Lu2Mn3NiGa4 (space group C222) / DFT (PBEsol) (remark: not the ground state) / volume of the unit cell 318.4 Å³ / number of atoms in the cell 20
CrTi2SiC4 (space group P3m1) / r2SCAN+rVV10 / volume of the unit cell (Z = 1) 94.42 Å³
Na₃ThP₃O₁₁ (space group P1̄) / r2SCAN meta-GGA / volume of the unit cell (Z = 2) 454.0 Å³
Zr5Ge2Si (space group I4/mcm) / r2SCAN meta-GGA / volume of the unit cell 619.5 Å³ / number of atoms in the cell 32 / volume per atom 19.36 Å³
Cu₂CeSi₂ (space group I4/mmm) / HSE06 hybrid DFT / volume of the unit cell 161.4 Å³ / number of formula units Z 2
AlGa₃O₆ (space group P1̄) / HSE06 hybrid DFT / volume of the unit cell 203.6 Å³ / number of atoms in the cell 20 / volume per atom 10.18 Å³
Al₄ScSb₃P₂ (space group P1) / r2SCAN meta-GGA / volume of the unit cell 265.3 Å³ / number of atoms in the cell 10
In₃Ti₃Sc (space group P6₃/m) / MACE-MPA-0 (machine-learned potential) / volume of the unit cell 280.8 Å³ / number of formula units Z 2 / volume per atom 20.06 Å³
Ta₃HfCu₃O₁₂ (space group R3) / r2SCAN meta-GGA / volume of the unit cell (hexagonal axes, Z = 3) 659.5 Å³
Ag₅TeO₅ (space group C2/m) / r2SCAN meta-GGA / volume of the unit cell 326.9 Å³ / number of formula units Z 2 / volume per atom 14.86 Å³
Mo₅Ti₃Ta (space group Cm) / r2SCAN meta-GGA / volume of the unit cell (Z = 2) 289.7 Å³
Cu₂NiPt (space group Cm) / EAM (force field) / volume of the unit cell 93.86 Å³ / number of formula units Z 2
Ga₅In₂P₃As₄ (space group R3m) / r2SCAN meta-GGA / volume of the unit cell (hexagonal axes, Z = 3) 976.1 Å³
Pt₄NiLa (space group Cmmm) / DFT (PBE) / volume of the unit cell (12 atoms) 217.3 Å³ / volume per atom 18.11 Å³
Ga₂S₂Te (space group I4₁md) / DFT-LDA / volume of the unit cell (20 atoms) 486.6 Å³ / volume per atom 24.33 Å³
Cd₄BeSeTe₄ (space group R3m) / r2SCAN50 / volume of the unit cell (hexagonal axes, 30 atoms) 919.6 Å³
MnCa₂O₃ (space group Immm) / r2SCAN meta-GGA / volume of the unit cell (Z = 2) 152.2 Å³ / volume per atom 12.68 Å³
B1 GaN / r2SCAN meta-GGA / volume of the unit cell (Z = 4) 75.40 Å³
CoVP₂ (space group P6₃/mmc) / r2SCAN meta-GGA / volume of the unit cell (8 atoms) 100.6 Å³
K₄Fe₄P₅O₂₀ (space group Cc) / r2SCAN+U / volume of the unit cell (132 atoms) 1808 Å³ / volume per atom 13.70 Å³
Sc₂Ge₂Te₇ (space group C2/m) / r2SCAN meta-GGA / volume of the unit cell 771.1 Å³ / number of atoms in the cell 22
TlIn3Sc4O8 (space group Pm) / HSE06 hybrid DFT / volume of the unit cell (16 atoms) 278.1 Å³ / volume per atom 17.38 Å³
AlB2-type CrB₂ / r2SCAN meta-GGA / volume of the unit cell 23.46 Å³ / number of formula units Z 1
Ag3Ga (space group P-6m2) / r2SCAN meta-GGA / volume of the unit cell (Z = 1) 68.13 Å³ / volume per atom 17.03 Å³
Cu₂InSb (space group P6̄m2) / r2SCAN meta-GGA / volume of the unit cell (Z = 1) 74.65 Å³
Ni₂CoV₂Si₄ (space group P3m1) / OFR2 / volume of the unit cell 119.3 Å³ / number of formula units Z 1
Na2MgZnSbAs (space group Pmm2) / PET-OMAD-S (machine-learned potential) / volume of the unit cell 143.0 Å³ / number of formula units Z 1
CaCdGe (space group P4/nmm) / optPBE-vdW / volume of the unit cell (6 atoms) 146.2 Å³ / volume per atom 24.36 Å³
FePS₃ (space group C2/m) / AM05 (remark: it relaxed far from the starting structure) / volume of the unit cell 594.2 Å³ / number of atoms in the cell 20 / volume per atom 29.71 Å³
LaB₂ (space group Fmmm) / SevenNet-0 (machine-learned potential) / volume of the unit cell 219.4 Å³ / number of formula units Z 4
PbICl (space group Pnma) / r2SCAN+rVV10 / volume of the unit cell (12 atoms) 361.7 Å³
EuOs12C6 (space group R-3m) / PBE+U / volume of the unit cell (hexagonal axes, Z = 3) 731.9 Å³